DFT results

Task: estimate the SOGGA11-X result for ytterbium(II) iodide [Pnnm] (remark: 4f levels left out).
Answer: computed energy band gap 6.30 eV

Task: estimate the DFT-HSE06 result for Sr3CaIr2O9 [P21/c].
Answer: computed energy band gap 0.54 eV

Q: What does LAK give for GaGeSb₂ [R-3m]?
A: The computed energy band gap is 0.00 eV.

Task: estimate the HISS result for Ta₂Mg₂IBr₇ [Cm].
Answer: computed energy band gap 0.00 eV

Q: What does DFT-HSE06 give for hexagonal GaYO₃ [P6₃cm]?
A: The computed energy band gap is 4.71 eV.

Task: estimate the DFT-r2SCAN result for LaSiAs₃ [Pna2₁].
Answer: computed energy band gap 0.13 eV

Q: What does DFT-HSE06 give for Pu₃ZnBa₄O₁₂ [P-1]?
A: The computed energy band gap is 2.55 eV.

Task: estimate the DFT-HSE06 result for Ga₄CdP₄S [R3m].
Answer: computed energy band gap 2.31 eV

Q: What does DFT-HSE06 give for Ag₂IrPd₅ [P2/m]?
A: The computed energy band gap is 0.00 eV.

Task: estimate the GW (G₀W₀@r²SCAN) result for Y2AgAuS4 [P-6m2].
Answer: computed energy band gap 3.34 eV

Q: What does DFT-HSE06 give for a random solid solution of ZrTe₁.₅S₁.₅ [P2₁/m]?
A: The computed energy band gap is 0.61 eV.

Task: estimate the DFT-HSE06 result for C₄H₄CuO₆ [P2₁2₁2].
Answer: computed energy band gap 4.04 eV

Q: What does DFT (LDA) give for Ti₄Te₅S₃ [Cm] (using the Hf₄Te₅S₃ cell parameters)?
A: The computed energy band gap is 0.00 eV.

Q: What does DFT-r2SCAN give for Cu₂CaP₂ [P4/nmm]?
A: The computed energy band gap is 0.00 eV.

Task: estimate the DFT-HSE06 result for K4MgCdSn2 [P-6m2].
Answer: computed energy band gap 0.00 eV

Q: What does DD-RSH-CAM with spin-orbit coupling give for ZnMg₃Te₄ [I-42m]?
A: The computed energy band gap is 3.32 eV.